Computed values

strained cells' stresses (r2SCAN) run on Ag2CaTe2 (space group P-3m1, no. 164) finished: input longitudinal modulus for the AMSET calculation = 67 GPa
strained cells' stresses (r2SCAN+rVV10) run on Zn3In2Te6 (space group C2), temperature: 900, bands: hse06, carriers: holes, doping: 19 finished: input longitudinal modulus for the AMSET calculation = 63 GPa
strained cells' stresses (r2SCAN+rVV10) run on MgSb2 (space group I4122), temperature: 300, bands: hse06, carriers: holes, doping: 19 finished: input longitudinal modulus for the AMSET calculation = 53 GPa
strained cells' stresses (r2SCAN) run on CdLaAsO (space group P4/nmm, no. 129), temperature: 300, bands: hse06, carriers: holes, doping: 19 finished: input longitudinal modulus for the AMSET calculation = 119 GPa
strained cells' stresses (r2SCAN) run on CdMgAg4Ge2Te8 (space group P-4, no. 81), temperature: 900, bands: hse06, carriers: holes, doping: 19 finished: input longitudinal modulus for the AMSET calculation = 61 GPa
strained cells' stresses (r2SCAN+D4) run on MgSb2Te4 (space group R-3m, no. 166), temperature: 300, bands: hse06, carriers: electrons, doping: 19 finished: input longitudinal modulus for the AMSET calculation = 52 GPa
strained cells' stresses (r2SCAN) run on W2SbAs3O12 (space group Pm, no. 6), temperature: 900, bands: hse06, carriers: electrons, doping: 19 finished: input longitudinal modulus for the AMSET calculation = 118 GPa
strained cells' stresses (r2SCAN) run on Nb3Bi2Te5 (space group I-43m, no. 217), temperature: 600, bands: hse06, carriers: holes, doping: 19 finished: input longitudinal modulus for the AMSET calculation = 177 GPa
strained cells' stresses (r2SCAN+rVV10) run on MgZnSeS (space group P3m1) finished: input longitudinal modulus for the AMSET calculation = 94 GPa
strained cells' stresses (r2SCAN+rVV10) run on ScBi3S6 (space group P21/m, no. 11), temperature: 900, bands: hse06, carriers: holes, doping: 19 finished: input longitudinal modulus for the AMSET calculation = 81 GPa
strained cells' stresses (r2SCAN+rVV10) run on CdCu2GeTe2S2 (space group C2, no. 5) finished: input longitudinal modulus for the AMSET calculation = 99 GPa
strained cells' stresses (r2SCAN+rVV10) run on SnSc2Te4 (space group Pnma, no. 62), temperature: 300, bands: hse06, carriers: holes, doping: 19 finished: input longitudinal modulus for the AMSET calculation = 73 GPa